First-principles data

When a Mg-for-Al substitution (MgAl) in titanite-type CaAlTaO5 (in the growth that favours it most) is calculated with r2SCAN with HSE06 band edges, the formation energy with Fermi level in mid gap is 0.80 eV.

We ran DFT (r2SCAN) on GdNiSb in F-43m (at 300 K) and found that its frequency below which heat is carried (50%) is 75 cm-1 and its frequency below which heat is carried (90%) is 136 cm-1.

We ran DFT (r2SCAN) on Nb3Mn8Fe in P3m1 and found that its states at the Fermi level per eV per atom of its element (Nb 4d) is 0.70, its states at the Fermi level per eV per atom of its element (Mn 3d) is 0.51 and its states at the Fermi level per eV per atom of its element (Fe 3d) is 0.59.

We ran DFT (r2SCAN) on the neutral Cu vacancy (Vac_Cu) in Cu3V2O8 in P21/c (site 2a at 0 0 0, Cu-rich) and found that its unrelaxed formation energy is 4.08 eV and its change of net moment is 3 μB.

We ran DFT (r2SCAN) on Hf2Pt2GaBi in I-42d and found that its elastic constant (C11) is 206 GPa, its elastic constant (C12) is 112 GPa, its elastic constant (C13) is 109 GPa, its elastic constant (C33) is 207 GPa, its elastic constant (C44) is 70.4 GPa and its elastic constant (C66) is 70.3 GPa.

We ran BEEF-vdW on BeMg3S4 in P-43m and found that its formation energy is -1.37 eV per atom.

We ran DFT (r2SCAN) on Sr2AgAl4Si3 in P-4m2 and found that its mean Bader basin volume (Sr) is 19.0 Å³, its mean Bader basin volume (Ag) is 27.4 Å³, its mean Bader basin volume (Al) is 11.3 Å³ and its mean Bader basin volume (Si) is 32.4 Å³.

When PdTeS in P3m1 is calculated with r2SCAN+rVV10, the interband ε2 (3 eV) is 8.4 and the interband ε2 (5 eV) is 2.5.

When FeGaO4 in P21/c is calculated with DFT-PBEsol (remark: not the ground state), the formation energy is -1.39 eV per atom.

When the neutral O vacancy (VO) in pyrochlore iridate Y2Ir2O7 (site 48f at 0.41 0.12 0.12, O-rich) is calculated with DFT (r2SCAN), the unrelaxed formation energy is 4.46 eV and the change of net moment is 0.1 μB.

When MnPtSbO6 in C2/c (at 600 K) is calculated with r2SCAN+U, the median speed (heat carriers along the worst direction) is 1.7 km/s and the median lifetime (heat carriers along the worst direction) is 6.2 ps.

When Na2TiF6 in P321 is calculated with DFT (r2SCAN), the mean Bader charge (Na) is 0.92 e, the mean Bader charge (Ti) is 2.55 e and the mean Bader charge (F) is -0.73 e.